Calculated properties

crystal  symmetry  theory  result
orthorhombic Li2CdGeS4  Pmn21, no. 31  AM05  cell volume 340.6 Å³; number of formula units Z 2; volume per atom 21.29 Å³
fcc copper  -  DFT-r2SCAN  unit-cell volume (4 atoms) 45.84 Å³
orthorhombic Hf2N2O  Cmc21, no. 36  DFT-PBEsol  unit-cell volume 397.3 Å³; number of atoms in the cell 20
W2Pd9Cu  P4/mmm  DFT-r2SCAN  volume of the unit cell 176.2 Å³; number of atoms in the cell 12
CuZnScO3  R3m  DFT-r2SCAN  volume of the unit cell (hexagonal axes, 18 atoms) 223.4 Å³; volume per atom 12.41 Å³
L12 TiPt3  Pm-3m  DFT-r2SCAN  unit-cell volume 60.28 Å³; number of formula units Z 1; volume per atom 15.07 Å³
rhombohedral Mg2Cd3SeTe4  R3m, no. 160  DFT-PBE  volume of the unit cell (hexagonal axes, 30 atoms) 1023 Å³
tetragonal LaRu2As2  I4/mmm, no. 139  DFT-PBE  cell volume V 192.1 Å³; number of formula units Z 2
CuAu-ordered InGaP2  P-4m2  DFT-PBEsol  unit-cell volume 90.53 Å³; number of formula units Z 1
hexagonal lithium chloride (LiCl)  P63mc, no. 186  DFT-PBE  unit-cell volume 86.83 Å³; number of formula units Z 2
triclinic potassium tetraborate (K2B4O7)  P-1, no. 2  revPBE+D3  volume of the conventional unit cell 633.4 Å³; number of atoms in the cell 52
rhombohedral Ni3CdBiS2  R-3m, no. 166  DFT-r2SCAN  volume of the unit cell (hexagonal axes, Z = 3) 351.1 Å³